Task: estimate the r2SCAN result for B2 Cs2 Ga2 O7 in #14.
Answer: number of 5p electrons per cesium atom in filled states 5.9, mean energy of the filled cesium 5p states measured from the valence band edge -6.34 eV, number of 4s electrons per gallium atom in filled states 0.5, mean energy of the filled gallium 4s states measured from the valence band edge -6.02 eV, number of 4p electrons per gallium atom in filled states 0.8 and mean energy of the filled gallium 4p states measured from the valence band edge -3.68 eV

Task: estimate the r2SCAN result for Y2Zn2Te in R-3m.
Answer: number of 4d electrons per yttrium atom in filled states 2.3, centre of gravity of the occupied Y 4d states with respect to the Fermi energy -2.24 eV, number of 3d electrons per zinc atom in filled states 9.9, centre of gravity of the occupied Zn 3d states with respect to the Fermi energy -7.21 eV, number of 5s electrons per tellurium atom in filled states 1.7 and centre of gravity of the occupied Te 5s states with respect to the Fermi energy -12.19 eV

Task: estimate the r2SCAN result for Ag1 Ba2 Pt3 Si4 in #115.
Answer: number of 5p electrons per barium atom in filled states 6.0, centre of gravity of the occupied Ba 5p states with respect to the Fermi energy -12.87 eV, number of 5d electrons per platinum atom in filled states 9.0, centre of gravity of the occupied Pt 5d states with respect to the Fermi energy -3.73 eV, number of 4d electrons per silver atom in filled states 9.7 and centre of gravity of the occupied Ag 4d states with respect to the Fermi energy -5.48 eV

Q: What does r2SCAN give for Cu1 Zn3 Zr3 in #44?
A: The number of 4d electrons per zirconium atom in filled states is 3.4, the centre of gravity of the occupied Zr 4d states with respect to the Fermi energy is -1.65 eV, the number of 3d electrons per copper atom in filled states is 9.7, the centre of gravity of the occupied Cu 3d states with respect to the Fermi energy is -3.31 eV, the number of 3d electrons per zinc atom in filled states is 9.9 and the centre of gravity of the occupied Zn 3d states with respect to the Fermi energy is -7.22 eV.

Task: estimate the r2SCAN result for Cu1 Mg1 Pt6 in #225.
Answer: number of 5d electrons per platinum atom in filled states 9.0, centre of gravity of the occupied Pt 5d states with respect to the Fermi energy -3.42 eV, number of 3d electrons per copper atom in filled states 9.7 and centre of gravity of the occupied Cu 3d states with respect to the Fermi energy -2.30 eV

Task: estimate the r²SCAN+U result for Fe2 Lu1 O4 in #6.
Answer: number of 5d electrons per lutetium atom in filled states 1.2, mean energy of the filled lutetium 5d states measured from the valence band edge -4.16 eV, number of 4f electrons per lutetium atom in filled states 14, mean energy of the filled lutetium 4f states measured from the valence band edge -2.85 eV, number of 3d electrons per iron atom in filled states 5.9 and mean energy of the filled iron 3d states measured from the valence band edge -5.11 eV

Q: What does r2SCAN give for Hf2 Pd9 Zr1 in #123?
A: The number of 5d electrons per hafnium atom in filled states is 2.7, the centre of gravity of the occupied Hf 5d states with respect to the Fermi energy is -4.36 eV, the number of 4d electrons per zirconium atom in filled states is 2.8, the centre of gravity of the occupied Zr 4d states with respect to the Fermi energy is -4.24 eV, the number of 4d electrons per palladium atom in filled states is 9.2 and the centre of gravity of the occupied Pd 4d states with respect to the Fermi energy is -4.36 eV.

Task: estimate the r2SCAN result for Ca2 Ge4 Pt3 Ti1 in #115.
Answer: number of 4p electrons per germanium atom in filled states 3.1 and centre of gravity of the occupied Ge 4p states with respect to the Fermi energy -3.36 eV

Q: What does r²SCAN+rVV10 give for K2 La1 S4 U1 in #10?
A: The number of 5f electrons per uranium atom in filled states is 3.1, the mean energy of the filled uranium 5f states measured from the valence band edge is -0.48 eV, the number of 3p electrons per sulfur atom in filled states is 4.8 and the mean energy of the filled sulfur 3p states measured from the valence band edge is -3.73 eV.

Q: What does r2SCAN give for Pt4 Sn12 Sr1 in #204?
A: The number of 5d electrons per platinum atom in filled states is 9.0, the centre of gravity of the occupied Pt 5d states with respect to the Fermi energy is -3.61 eV, the number of 5s electrons per tin atom in filled states is 1.5, the centre of gravity of the occupied Sn 5s states with respect to the Fermi energy is -7.04 eV, the number of 5p electrons per tin atom in filled states is 2.6 and the centre of gravity of the occupied Sn 5p states with respect to the Fermi energy is -2.85 eV.

Q: What does r2SCAN give for La3Mg4Cu4 in Immm?
A: The number of 5d electrons per lanthanum atom in filled states is 2.7, the centre of gravity of the occupied La 5d states with respect to the Fermi energy is -1.80 eV, the number of 4f electrons per lanthanum atom in filled states is 0.2, the centre of gravity of the occupied La 4f states with respect to the Fermi energy is -1.35 eV, the number of 3d electrons per copper atom in filled states is 9.7 and the centre of gravity of the occupied Cu 3d states with respect to the Fermi energy is -3.17 eV.

Q: What does r2SCAN give for As1 Co2 La1 N1 in #63?
A: The number of 4s electrons per arsenic atom in filled states is 1.5, the centre of gravity of the occupied As 4s states with respect to the Fermi energy is -12.19 eV, the number of 4p electrons per arsenic atom in filled states is 3.7, the centre of gravity of the occupied As 4p states with respect to the Fermi energy is -4.50 eV, the number of 2p electrons per nitrogen atom in filled states is 4.0 and the centre of gravity of the occupied N 2p states with respect to the Fermi energy is -4.00 eV.

Q: What does r2SCAN give for Co7 Ge6 Zr4 in #229?
A: The number of 4d electrons per zirconium atom in filled states is 3.2, the centre of gravity of the occupied Zr 4d states with respect to the Fermi energy is -3.00 eV, the number of 3d electrons per cobalt atom in filled states is 7.9, the centre of gravity of the occupied Co 3d states with respect to the Fermi energy is -2.15 eV, the number of 4s electrons per germanium atom in filled states is 1.4 and the centre of gravity of the occupied Ge 4s states with respect to the Fermi energy is -9.60 eV.

Q: What does r2SCAN give for Ba1 Sn4 Sr1 in #216?
A: The number of 5p electrons per barium atom in filled states is 6.0, the centre of gravity of the occupied Ba 5p states with respect to the Fermi energy is -14.35 eV, the number of 5s electrons per tin atom in filled states is 1.7, the centre of gravity of the occupied Sn 5s states with respect to the Fermi energy is -6.80 eV, the number of 5p electrons per tin atom in filled states is 2.9 and the centre of gravity of the occupied Sn 5p states with respect to the Fermi energy is -2.65 eV.

Q: What does r²SCAN+U+rVV10 give for As2 Co1 F12 in #2?
A: The number of 3d electrons per cobalt atom in filled states is 7.1, the mean energy of the filled cobalt 3d states measured from the valence band edge is -1.98 eV, the number of 4s electrons per arsenic atom in filled states is 0.6, the mean energy of the filled arsenic 4s states measured from the valence band edge is -10.03 eV, the number of 4p electrons per arsenic atom in filled states is 0.9 and the mean energy of the filled arsenic 4p states measured from the valence band edge is -6.16 eV.

Q: What does r²SCAN+rVV10 give for Cl6 Cs1 Cu1 Zn2 in #15?
A: The number of 3p electrons per chlorine atom in filled states is 5.7 and the mean energy of the filled chlorine 3p states measured from the valence band edge is -3.57 eV.

Task: estimate the r²SCAN+rVV10 result for C$_{21}$H$_{23}$NO$_5$S in #1.
Answer: number of 2p electrons per nitrogen atom in filled states 3.5, mean energy of the filled nitrogen 2p states measured from the valence band edge -4.90 eV, number of 3p electrons per sulfur atom in filled states 3.9 and mean energy of the filled sulfur 3p states measured from the valence band edge -2.33 eV

Task: estimate the r2SCAN result for Co1 Ga1 Sc1 in #12.
Answer: number of 4p electrons per gallium atom in filled states 2.6 and centre of gravity of the occupied Ga 4p states with respect to the Fermi energy -2.88 eV

Q: What does r2SCAN give for B1 Mg1 Pt1 Rh2 in #123?
A: The number of 4d electrons per rhodium atom in filled states is 8.4, the centre of gravity of the occupied Rh 4d states with respect to the Fermi energy is -2.37 eV, the number of 5d electrons per platinum atom in filled states is 8.9, the centre of gravity of the occupied Pt 5d states with respect to the Fermi energy is -3.71 eV, the number of 2p electrons per boron atom in filled states is 2.5 and the centre of gravity of the occupied B 2p states with respect to the Fermi energy is -4.87 eV.

Task: estimate the r²SCAN+rVV10 result for Cs2CrPu2Se6 in C2/m.
Answer: number of 5p electrons per cesium atom in filled states 6.0, centre of gravity of the occupied Cs 5p states with respect to the Fermi energy -9.12 eV, number of 3d electrons per chromium atom in filled states 4.7, centre of gravity of the occupied Cr 3d states with respect to the Fermi energy -2.38 eV, number of 6d electrons per plutonium atom in filled states 2.2 and number of 5f electrons per plutonium atom in filled states 5.2

Q: What does r²SCAN+U give for Ba3 La1 O12 Ti4 in #123?
A: The number of 5p electrons per barium atom in filled states is 5.9, the centre of gravity of the occupied Ba 5p states with respect to the Fermi energy is -13.02 eV, the number of 5d electrons per lanthanum atom in filled states is 1.0, the centre of gravity of the occupied La 5d states with respect to the Fermi energy is -5.46 eV, the number of 4f electrons per lanthanum atom in filled states is 0.2 and the centre of gravity of the occupied La 4f states with respect to the Fermi energy is -4.39 eV.

Q: What does r2SCAN give for Cl3 La3 O6 U1 in #176?
A: The number of 5d electrons per lanthanum atom in filled states is 1.1, the mean energy of the filled lanthanum 5d states measured from the valence band edge is -2.97 eV, the number of 4f electrons per lanthanum atom in filled states is 0.2, the mean energy of the filled lanthanum 4f states measured from the valence band edge is -2.00 eV, the number of 6d electrons per uranium atom in filled states is 1.6 and the mean energy of the filled uranium 6d states measured from the valence band edge is -3.66 eV.

Q: What does r2SCAN give for B4 Mn1 Mo1 W2 in #25?
A: The number of 5d electrons per tungsten atom in filled states is 4.9, the centre of gravity of the occupied W 5d states with respect to the Fermi energy is -4.11 eV, the number of 4d electrons per molybdenum atom in filled states is 5.2, the centre of gravity of the occupied Mo 4d states with respect to the Fermi energy is -4.00 eV, the number of 3d electrons per manganese atom in filled states is 5.7 and the centre of gravity of the occupied Mn 3d states with respect to the Fermi energy is -2.98 eV.

Task: estimate the r2SCAN result for K3Mo4O13F·3H2O in P-1.
Answer: number of 3p electrons per potassium atom in filled states 6.0, mean energy of the filled potassium 3p states measured from the valence band edge -10.42 eV, number of 4d electrons per molybdenum atom in filled states 3.4, mean energy of the filled molybdenum 4d states measured from the valence band edge -3.58 eV, number of 2p electrons per oxygen atom in filled states 4.8 and mean energy of the filled oxygen 2p states measured from the valence band edge -1.97 eV